Computed values

## YMg2Pd9 (space group P4/mmm)
DFT-r2SCAN results
E above hull: 18 meV/atom
cohesive energy E$_{c}$: 4.29 eV per atom
density of states at the Fermi level: 0.92 per eV per atom
unrenormalized Sommerfeld coefficient γ$_{0}$: 25.9 mJ/(mol K²)
mass per unit volume: 9.54 g/cm^3

## intermetallic YSc$_{2}$Cu (space group Cmcm)
DFT-r2SCAN results
E above hull: 39 meV/atom
cohesive energy E$_{c}$: 4.13 eV per atom
density of states at the Fermi level: 0.70 per eV per atom
unrenormalized Sommerfeld coefficient γ$_{0}$: 6.60 mJ/(mol K²)
mass per unit volume: 4.34 g/cm^3

## intermetallic LaPt$_{6}$Ga$_{4}$ (space group P-6m2)
DFT-r2SCAN results
E above hull: 0.0 meV/atom
cohesive energy E$_{c}$: 5.36 eV per atom
density of states at the Fermi level: 0.46 per eV per atom
unrenormalized Sommerfeld coefficient γ$_{0}$: 11.9 mJ/(mol K²)
mass per unit volume: 14.32 g/cm^3
SOC-corrected formation energy: -0.837 eV per atom

## intermetallic YRhIn$_{5}$ (space group P4/mmm)
DFT-r2SCAN results
E above hull: 0.0 meV/atom
cohesive energy E$_{c}$: 3.62 eV per atom
density of states at the Fermi level: 0.30 per eV per atom
unrenormalized Sommerfeld coefficient γ$_{0}$: 4.90 mJ/(mol K²)
mass per unit volume: 7.97 g/cm^3

## MgZrGaAl (space group Pmmm)
DFT-r2SCAN results
E above hull: 41 meV/atom
cohesive energy E$_{c}$: 3.90 eV per atom
density of states at the Fermi level: 0.26 per eV per atom
unrenormalized Sommerfeld coefficient γ$_{0}$: 2.44 mJ/(mol K²)
mass per unit volume: 4.89 g/cm^3

## intermetallic Mg$_{4}$IrIn (space group C2/c)
DFT-r2SCAN results
E above hull: 70 meV/atom
cohesive energy E$_{c}$: 2.95 eV per atom
density of states at the Fermi level: 0.35 per eV per atom
unrenormalized Sommerfeld coefficient γ$_{0}$: 4.92 mJ/(mol K²)
mass per unit volume: 5.25 g/cm^3
SOC-corrected formation energy: -0.219 eV per atom

## intermetallic Ti$_{2}$VMo (space group Fm-3m)
DFT-r2SCAN results
E above hull: 25 meV/atom
cohesive energy E$_{c}$: 4.96 eV per atom
density of states at the Fermi level: 0.96 per eV per atom
unrenormalized Sommerfeld coefficient γ$_{0}$: 9.08 mJ/(mol K²)
mass per unit volume: 6.34 g/cm^3

## HfN (space group P63/mmc)
DFT-r2SCAN results
E above hull: 0.0 meV/atom
cohesive energy E$_{c}$: 7.49 eV per atom
density of states at the Fermi level: 0.10 per eV per atom
unrenormalized Sommerfeld coefficient γ$_{0}$: 0.46 mJ/(mol K²)
mass per unit volume: 13.75 g/cm^3
SOC-corrected formation energy: -1.913 eV per atom
expt.: HfN (B1, Fm-3m): Sommerfeld coefficient 2.72 mJ/(mol K²) (low-temperature specific heat), formation enthalpy -88.2 kcal/mol, or -1.91 eV/atom (298 K); HfN (NaCl type, Fm-3m): cohesive energy 8.03 eV per atom; HfN (cubic, Fm-3m): density 13.94 g/cm³ (theoretical density)

## intermetallic Ir$_{2}$CrGa (space group I4/mmm)
DFT-r2SCAN results
E above hull: 0.0 meV/atom
cohesive energy E$_{c}$: 5.55 eV per atom
density of states at the Fermi level: 0.28 per eV per atom
unrenormalized Sommerfeld coefficient γ$_{0}$: 2.64 mJ/(mol K²)
mass per unit volume: 15.3 g/cm^3
SOC-corrected formation energy: -0.386 eV per atom

## Np5PS4 (space group I4/m)
DFT-r2SCAN results
E above hull: 2 meV/atom
cohesive energy E$_{c}$: 5.68 eV per atom
density of states at the Fermi level: 0.60 per eV per atom
unrenormalized Sommerfeld coefficient γ$_{0}$: 14.1 mJ/(mol K²)
mass per unit volume: 9.73 g/cm^3
SOC-corrected formation energy: -1.897 eV per atom

## intermetallic Co$_{2}$ZnGa$_{2}$ (space group P4/mbm)
DFT-r2SCAN results
E above hull: 93 meV/atom
cohesive energy E$_{c}$: 3.39 eV per atom
density of states at the Fermi level: 0.25 per eV per atom
unrenormalized Sommerfeld coefficient γ$_{0}$: 2.90 mJ/(mol K²)
mass per unit volume: 8.30 g/cm^3

## AgCrPuO6 (space group P-31c)
r²SCAN+U results
E above hull: 208 meV/atom
density of states at the Fermi level: 0.29 per eV per atom
unrenormalized Sommerfeld coefficient γ$_{0}$: 6.12 mJ/(mol K²)
mass per unit volume: 7.39 g/cm^3
N(E$_{F}$) with SOC: 0.29 per eV per atom

## Sr$_{4}$N$_{2}$Br (space group R-3m)
r²SCAN+rVV10 results
E above hull: 4 meV/atom
cohesive energy E$_{c}$: 3.89 eV per atom
density of states at the Fermi level: 0.13 per eV per atom
unrenormalized Sommerfeld coefficient γ$_{0}$: 2.10 mJ/(mol K²)
mass per unit volume: 4.10 g/cm^3

## Ba4Mg3Zn (space group Pmm2)
DFT-r2SCAN results
E above hull: 79 meV/atom
cohesive energy E$_{c}$: 1.88 eV per atom
density of states at the Fermi level: 0.87 per eV per atom
unrenormalized Sommerfeld coefficient γ$_{0}$: 16.40 mJ/(mol K²)
mass per unit volume: 3.31 g/cm^3

## Ag5GeTe6 (space group C2/m)
r²SCAN+rVV10 results
E above hull: 32 meV/atom
cohesive energy E$_{c}$: 2.94 eV per atom
density of states at the Fermi level: 0.49 per eV per atom
unrenormalized Sommerfeld coefficient γ$_{0}$: 14.0 mJ/(mol K²)
mass per unit volume: 7.79 g/cm^3
SOC-corrected formation energy: -0.033 eV per atom

## intermetallic Au$_{3}$Ga (space group Imm2)
DFT-r2SCAN results
E above hull: 57 meV/atom
cohesive energy E$_{c}$: 3.34 eV per atom
density of states at the Fermi level: 0.30 per eV per atom
unrenormalized Sommerfeld coefficient γ$_{0}$: 2.84 mJ/(mol K²)
mass per unit volume: 15.76 g/cm^3
SOC-corrected formation energy: -0.061 eV per atom